Simulation summary

* AlNbO4 [F-43m]: mBEEF ΔE_f -3.1 eV atom⁻¹
* monoclinic Rb₂PaCl₄F₂ [#12]: r²SCAN+rVV10 ΔE_f -2.8 eV atom⁻¹
* tetragonal MoCr₄ [#87]: r2SCAN ΔE_f 0.1 eV atom⁻¹
* LiAgPtCl6 [P-31c]: r2SCAN ΔE_f -1.0 eV atom⁻¹
* SbGaO3 [Pm-3m]: PBEsol ΔE_f -1.2 eV atom⁻¹
* orthorhombic Ti₂GaSi₃ [#51]: r2SCAN ΔE_f -0.5 eV atom⁻¹
* TiNiGe [Pnma]: r2SCAN ΔE_f -0.7 eV atom⁻¹
* Mo3Mn3B8 [Pmm2]: r2SCAN ΔE_f -0.4 eV atom⁻¹
* Sn6SiO8 [F-43m]: r²SCAN+rVV10 (remark: doubtful: it includes the strain energy of another functional's geometry) ΔE_f -1.7 eV atom⁻¹
* TiMoSiC3 [P3m1]: LDA (remark: doubtful: it includes the strain energy of another functional's geometry) ΔE_f 0.1 eV atom⁻¹
* chalcopyrite ZnSiP₂ [#122]: revTPSS ΔE_f -0.3 eV atom⁻¹ [observed: formation enthalpy = -123.9 kJ/mol, or -0.321 eV/atom]
* SrIrAl [Pbcm]: r2SCAN ΔE_f -0.6 eV atom⁻¹